| Crystal | Symmetry | System | Theory | Zero-phonon transition energy for hole capture by the q = -3 defect [eV] | Relaxation energy for hole capture in charge state -3 [eV] | Average phonon energy for hole capture in charge state -3 [meV] | Huang–Rhys factor S (lower bound, hole capture, q = -3) | Classical activation energy for non-radiative capture of a hole by the defect with charge -3 [eV] | Free-to-bound emission peak (radiative hole capture, initial q = -3) [eV] |
|---|---|---|---|---|---|---|---|---|---|
| LaSiBO5 | P3_1, No. 144 | phosphorus substitutional on silicon | r²SCAN with HSE06 band edges | 5.49 | 1.15 | 66 | 17.3 | 4.11 | 4.34 |